Q: What does HSE give for the (Zr_Sc + H_i) complex in cubic Sc2O3?
A: The E_bind (Zr_Sc⁺ + H_i⁺ -> (Zr_Sc-H_i)²⁺, > 0 is attractive) is -0.21 eV, the E_bind (Zr_Sc⁺ + H_i⁻ -> (Zr_Sc-H_i)⁰, > 0 is attractive) is 0.47 eV and the E_bind (Zr_Sc⁻ + H_i⁻ -> (Zr_Sc-H_i)²⁻, > 0 is attractive) is -0.06 eV.

Task: estimate the HSE result for H_i in C3H3InO6 (P63).
Answer: transition level (−/+) above Ev 3.98 eV and transition level (−/+) below Ec 2.82 eV

Task: estimate the r²SCAN result for Pt2AuB (R3m).
Answer: interband contribution to ε2 at 3 eV 9.9 and interband contribution to ε2 at 5 eV 8.6

Task: estimate the r2SCAN+rVV10 result for RbInBr2 (P4/mmm).
Answer: average partial charge on rubidium by Bader partitioning 0.83 e, average partial charge on indium by Bader partitioning 0.71 e and average partial charge on bromine by Bader partitioning -0.77 e

Q: What does r2SCAN+rVV10 give for Sn3TeSe8 (R-3m)?
A: The Pugh ratio (K/G) is 1.83, the longitudinal elastic wave velocity (vl) is 3.03 km s⁻¹, the transverse sound velocity is 1.70 km s⁻¹, the mean sound speed is 1.90 km s⁻¹, the Debye temperature TD is 188 K and the minimal lattice thermal conductivity (k_min) is 0.40 W/m·K.

Q: What does r²SCAN give for InGa4As5 (I-4m2)?
A: The lattice parameter along the a axis is 4.066 Å, the unit-cell parameter c is 28.84 Å, the density is 5.352 g cm⁻³ and the average nearest-neighbor distance is 2.478 Å.

Q: What does r²SCAN give for BaIrZnAl2 (P4/mmm)?
A: The N(EF) is 0.42 per eV per atom.

Task: estimate the r²SCAN result for Pd3SnO8 (Pmn21).
Answer: incompressibility 204 GPa

Q: What does r2SCAN+U shifted to the HSE06 gap give for Ti2O2F3 (Cc)?
A: The calculated energy difference ΔE (absorption onset minus band gap) is 0.24 eV and the direct absorption edge (α = 10 μm⁻¹) is 1.84 eV.

Task: estimate the HSE result for Fr2NaUCl6 (Fm-3m).
Answer: calculated E_gap 2.85 eV

Task: estimate the EAM (force field) result for Pd20AgAu3 (I4/mmm).
Answer: polycrystalline shear modulus in the Voigt-Reuss-Hill approximation 44.52 GPa, isotropic Young's modulus in the Voigt–Reuss–Hill (VRH) scheme 123.6 GPa, largest normal-mode wavenumber at the simulation cell's Brillouin-zone center 209.0 cm⁻¹, mixing enthalpy with respect to P4/mmm Pd5Au and P4/mmm Pd5Ag -0.626 meV atom⁻¹, Poisson's ratio νH in the Hill approximation 0.389 and aggregate compressional wave velocity VP 4.340 km s⁻¹

Q: What does PBE0+SOC give for PbTaNbO6 (Cm) (remark: doubtful: it includes the strain energy of another functional's geometry)?
A: The mixing enthalpy with respect to C2/m PbNb2O6 and C2/m PbTa2O6 is -1.676 meV atom⁻¹.